{"formula": "litidionite (KNaCuSi₄O₁₀)", "case": "(010) surface, terminated by O over O, from the bulk band edges", "xc": "r2SCAN", "surface electron affinity [eV]": 3.1}
{"formula": "NbMnGaC", "sg": "P3̄m1, trigonal", "xc": "r2SCAN", "electric field gradient (EFG) Vzz at niobium nuclei [×10²¹ V/m²]": 3.51, "asymmetry parameter of the electric field gradient at Nb": 0.00, "size of the Nb NMR quadrupolar coupling CQ [MHz]": 27.1, "highest nuclear quadrupole resonance frequency of niobium [MHz]": 4.52, "electric field gradient (EFG) Vzz at manganese nuclei [×10²¹ V/m²]": -0.97, "asymmetry parameter of the electric field gradient at Mn": 0.00}
{"formula": "tin(II) methylphosphonate", "sg": "P2₁/c, monoclinic", "xc": "r²SCAN+rVV10 shifted to the HSE06 gap", "energy at which direct absorption first reaches 1 per micrometre [eV]": 5.43, "calculated energy difference ΔE (absorption onset minus band gap) [eV]": 0.53, "energy at which direct absorption first reaches 10 per micrometre [eV]": 5.58, "589 nm absorption coefficient due to k-conserving transitions [per μm]": 0.00, "ideal solar cell efficiency for a 0.5 μm thick absorber with direct absorption only [%]": 0.0}
{"formula": "Pd₄Ge(001) slab", "sg": "Cmmm, orthorhombic", "case": "terminated by Pd₂Ge over 2 Pd", "xc": "r2SCAN", "work function Φ [eV]": 5.0}
{"formula": "SrMgPdGe₂", "sg": "I4̄m2, tetragonal", "xc": "r2SCAN", "bare conduction-electron plasma energy Ep [eV]": 4.32, "minimum Drude plasma frequency over polarization directions [eV]": 4.09, "lowest plasmon energy [eV]": 13.82, "solar absorptivity of the opaque material [%]": 49, "T_vis of a 10 nm film [%]": 35, "energy width ΔE of the hyperbolic window [eV]": 0.00}
{"formula": "Ag₅F₂", "sg": "C2/m, monoclinic", "xc": "r2SCAN", "remark": "elastically unstable", "elastic constant C46 [GPa]": 11.8}
{"formula": "Mg3P2", "sg": "R-3c", "measured": "Mg3P2 (Ia-3): band gap 1.6 eV (approximate value)", "xc": "HSE06", "calculated direct band gap [eV]": 1.90, "calculated band gap with SOC [eV]": 1.90}
{"formula": "wadsleyite (magnesium orthosilicate)", "case": "Hᵢ", "xc": "HSE06", "ε(+/−) − Ev [eV]": 4.65, "Ec − ε(+/−) [eV]": 1.98}
{"formula": "Cs₂LiAlAs₂", "sg": "Ibam, orthorhombic", "xc": "r²SCAN+SOC", "SOC-induced valence-band spin splitting [meV]": 0.00, "α (VB spin splitting) [eV Å]": 0.00, "conduction-electron spin splitting [meV]": 0.00, "conduction band spin splitting parameter αc [eV Å]": 0.00}
{"formula": "YCu₂As₂O₄Te₂", "sg": "C2/m, monoclinic", "xc": "r2SCAN", "formation enthalpy [eV per atom]": -1.4}
{"formula": "NiAu₃", "sg": "P4/mmm, tetragonal", "xc": "r²SCAN+rVV10", "G-modulus [GPa]": 37, "tensile modulus [GPa]": 104}
{"formula": "AgCoCrF₆", "sg": "P3̄1c, trigonal", "xc": "r²SCAN+U", "mh* (ab plane) [m_e]": 10, "c-axis hole mass mh,c [m_e]": 4.3}
{"formula": "2H-aluminum nitride", "case": "Ge_Al-Y_Al complex", "xc": "r2SCAN", "remark": "the host may rearrange around Ge_Al–Y_Al(-1); the host may rearrange around Ge_Al–Y_Al(-2); some electrons of Ge_Al–Y_Al(-2) may be the host's own; a lower state of Ge_Al–Y_Al(-2) may be missing", "ε(−/2−) − Ev [eV]": 4.97}
{"formula": "Sc₁₂Co₆Al", "sg": "Im3̄, cubic", "xc": "r²SCAN+SOC", "orbital magnetic moment of scandium with spins along the a axis [μ_B]": -0.003, "orbital magnetic moment of cobalt with spins along the a axis [μ_B]": 0.033}
{"formula": "Y₂Pd₅Au₅", "sg": "C2/m, monoclinic", "xc": "r2SCAN", "formation enthalpy [eV per atom]": -0.6}
{"formula": "Tl₃UNp₃S₈", "sg": "R3̄m, rhombohedral", "xc": "r²SCAN+rVV10", "U-site μ_spin magnitude (incl. SOC) [μ_B]": 1.99, "Np-site μ_spin magnitude (incl. SOC) [μ_B]": 3.41, "total spin magnetization with SOC [μB per formula unit]": 13.47}